Simulation summary

compound, space group, method, result
O4TaZr, "P2_1/c, monoclinic", r²SCAN+rVV10, cell volume V (Z = 2) 147.1 Å³
N2O2RbScZr2, "P6_3mc, hexagonal", r2SCAN, unit-cell volume 213.6 Å³; number of formula units Z 2
ZrHf3Si8, Amm2, r2SCAN, unit cell volume (24 atoms) 391.5 Å³; volume per atom 16.31 Å³
BaNi4SrZn6, "Amm2, orthorhombic", PBEsol, cell volume V 407.6 Å³; number of formula units Z 2
FeK2S4V, "P4_222, tetragonal", HSE06, cell volume V (Z = 2) 406.9 Å³
FeMnNi6, "Cmmm, orthorhombic", SevenNet-0 (machine-learned potential), cell volume V 356.8 Å³; number of formula units Z 4
B2HfRu2Ta2, "Cmmm, orthorhombic", r2SCAN, unit cell volume 184.7 Å³; number of formula units Z 2; volume per atom 13.19 Å³
CdZr, "P4/nmm, tetragonal", LAK, unit-cell volume (4 atoms) 93.95 Å³
C16H13N3O4, P-1, r²SCAN+rVV10, unit cell volume (72 atoms) 663.8 Å³
BaRa3Te4, "Pm-3m, cubic", HSE06, unit cell volume (Z = 1) 372.4 Å³; volume per atom 46.55 Å³
BaMgSi, P4/nmm, PET-OMAD-S (machine-learned potential), unit cell volume 164.0 Å³; number of atoms in the cell 6
Ga5In2P7, "R3m, rhombohedral", PBEsol, "volume of the unit cell (hexagonal axes, 42 atoms) 905.2 Å³; volume per atom 21.55 Å³"